First-principles data

cubic RbCdF3 (Pm-3m) was studied in r2SCAN (remark: without LO-TO splitting), where its highest zone-center phonon equals 421 cm-1.
Within r2SCAN, Ra2LuBiO6 (Fm-3m) is found to have an electron effective mass of 0.31 m_e.
Within r²SCAN+U, Ag2CuPt2O6 (#12) is found to have a volume of 14.0 Å³/atom.
Within r2SCAN, Ce2ThO6 (#139) is found to have a volume of 13.8 Å³/atom.
Within r²SCAN+rVV10, C12H8CuN6O7 (#15) is found to have a shear modulus of 8.1 GPa, a Young's modulus of 21.6 GPa, a Poisson ratio of 0.33, a density of 1.96 g/cm³, a hydrostatic bulk modulus of 19.5 GPa and a universal anisotropy index of 1.7.
Within r²SCAN+rVV10, Na3Se2S (P-62m) is found to have a density of 2.96 g/cm³, an energy above competing phases of 17 meV/atom and a cohesive energy of 2.96 eV/atom.
LaAuIn2 (#63) was studied in r2SCAN, where its states at the Fermi level per eV per atom of its element (La 5d) equals 0.72, its states at the Fermi level per eV per atom of its element (La 4f) equals 0.085, its states at the Fermi level per eV per atom of its element (Au 5d) equals 0.11, its states at the Fermi level per eV per atom of its element (In 5s) equals 0.084 and its states at the Fermi level per eV per atom of its element (In 5p) equals 0.25.
Within r²SCAN+rVV10, PbVF7 (P-1) is found to have an electron effective mass of 23.00 m_e.
Within r²SCAN+U, SrCrF4 (#15) is found to have an effective density of valence states at 300 K of 6.7e+20 per cm³ and a distance to the next valence band of its spin of 0.00 eV.
Cs3Cu3P2 (R-3m) was studied in r²SCAN+SOC, where its valence spin splitting equals 0.00 meV, its valence spin splitting coefficient α equals 0.00 eV Å, its conduction spin splitting equals 0.00 meV and its conduction spin splitting coefficient α equals 0.00 eV Å.
Pt2ZnIn (#123) was studied in r2SCAN, where its wavelength (dip in reflectance) equals 560 nm and its reflectance (dip in reflectance) equals 42 %.
the AgCoPO4 (100) surface (#2) (outermost layer O, subsurface O and AgP) was studied in r²SCAN+U, where its surface energy equals 0.73 J/m2.
Within r²SCAN+U+rVV10, Ag2NiI4 (#42) is found to have a hole mass (along b) of 0.31 m_e, a hole mass (along c) of 0.97 m_e and a hole mass (along a) of 2.0 m_e.
Within HSE06, the CaZn2Sb2 (10-12) surface (#164) (outermost layer a half-occupied layer of Ca, subsurface Zn, from the bulk band edges) is found to have a surface electron affinity of 2.95 eV.
Ni8Pt2Sb (#12) was studied in r²SCAN+SOC, where its magnetic anisotropy constant equals 4.57 MJ/m³, its magnetic anisotropy energy equals 0.48 meV per magnetic atom, its magnetic hardness parameter equals 6.17, its bound on the energy product equals 30 kJ/m³ and its spin magnetisation equals 0.39 T.
Within HSE06+SOC, Ba2AgSi3 (#70) is found to have a undoped carriers of each sign (300 K) of 1.7e+18 per cm³, a undoped carriers of each sign (600 K) of 2.7e+19 per cm³ and a undoped carriers of each sign (900 K) of 9.6e+19 per cm³.
Within r2SCAN, Ba8PdAu2N (#65) is found to have a unscreened plasma energy of free electrons of 1.56 eV, a least unscreened plasma energy over polarisations of 1.50 eV, a lowest plasmon of 7.57 eV, a plasmonic quality −ε1/ε2 at 633 nm of 0.39, a sunlight absorbed by an opaque piece of 52 % and a daylight through a 10 nm film of 56 %.
PdAuAl (#2) was studied in r2SCAN, where its mean Bader charge (Pd) equals -0.89 e, its mean Bader charge (Au) equals -1.02 e and its mean Bader charge (Al) equals 1.91 e.
Within r2SCAN, LaYAl2 (#225) is found to have a shear modulus of 36.1 GPa, a Young's modulus of 89.7 GPa, a Poisson ratio of 0.24, a density of 4.59 g/cm³, a hydrostatic bulk modulus of 57.5 GPa and a universal anisotropy index of 2.7.
Li_Mg in rock-salt MgS (#225) was studied in r²SCAN with HSE06 band edges (remark: further charges may be stable), where its unpaired electrons (charge 0) equals 1 and its unpaired electrons (charge -1) equals 0.00.
Within r2SCAN, CaScHf2N4 (#74) is found to have a formation energy of -1.94 eV/atom.
Within HSE06, Li_Zn in ZnSnO3 glass (remark: this method failed its lab check; a learned potential made the glass) is found to have a standard deviation over sites of the transition level above valence band (0/-1) of 0.31 eV.
Within r²SCAN+rVV10 with HSE06 band edges, the monoclinic Ga4GeO8(20-1)/hexagonal PbI2(0001) [4H polytype] interface is found to have a valence offset (film less substrate) of -3.24 eV.
Within r2SCAN, La2Co2Si (#15) is found to have a plasma frequency of 1.41 eV, a rms Fermi velocity of 2.34 ×10⁵ m/s, a resistivity times mean free path of 61.0 ×10⁻¹⁶ Ω m², a lowest plasma frequency of 1.19 eV, a highest plasma frequency of 1.72 eV and a resistivity times mean free path along best axis of 43.0 ×10⁻¹⁶ Ω m².
Within r²SCAN shifted to the HSE06 gap, CsRbAuH3 (#194) is found to have an onset of direct absorption at 1 per μm of 3.43 eV, a theoretical onset above band gap of 0.45 eV, an onset of direct absorption at 10 per μm of 3.51 eV, a direct absorption at 589 nm of 0.00 per μm and an efficiency of an ideal solar cell 0.5 μm thick by direct absorption of 1.4 %.
CaNi2(PO4)2 (#148) was studied in r²SCAN+U shifted to the HSE06 gap, where its refractive index at long wavelengths equals 1.77, its electronic permittivity equals 3.12, its refractive index at 589 nm equals 1.79, its birefringence at long wavelengths equals 0.001, its birefringence at 589 nm equals 0.001 and its Abbe number equals 55.
Conduction electrons in Ga4Sb3As (#121) was studied in HSE06+SOC, where its highest power factor over relaxation time (with a coefficient of at least 100 microvolt per K, 300 K) equals 4.2 ×10¹⁰ W/(m K² s), its highest power factor over relaxation time (with a coefficient of at least 100 microvolt per K, 600 K) equals 17 ×10¹⁰ W/(m K² s) and its highest power factor over relaxation time (with a coefficient of at least 100 microvolt per K, 900 K) equals 52 ×10¹⁰ W/(m K² s).
Cu2ZrCl6 (#148) was studied in r2SCAN (remark: doubtful), where its electron effective mass equals 1.86 m_e.
The 193Ir Mössbauer spectrum of Ba3Lu2IrO9 (P-3m1) was studied in r2SCAN, where its isomer shift against Ir metal (Ir) equals 0.83 mm/s.
AlSb was studied in PBEsol, where its highest zone-centre vibration of the computed cell equals 311.0 cm⁻¹.
Within r²SCAN+rVV10, Na2TlPbCl6 (#146) is found to have a mean Bader charge (Na) of 0.88 e, a mean Bader charge (Tl) of 1.04 e, a mean Bader charge (Pb) of 1.34 e and a mean Bader charge (Cl) of -0.69 e.
Ag2AuF (#160) was studied in r2SCAN (remark: metallic, and in good metals electrons carry most of the heat), where its bulk over shear modulus equals 4.80, its longitudinal sound speed equals 3.51 km/s, its transverse sound speed equals 1.42 km/s, its mean sound speed equals 1.61 km/s, its Debye temperature equals 192 K and its minimum lattice thermal conductivity equals 0.57 W/(m K).